{"formula": "La4Ni2O9", "sg": "C222", "xc": "r²SCAN", "unit cell volume (Z = 2) [Å³]": 381.3}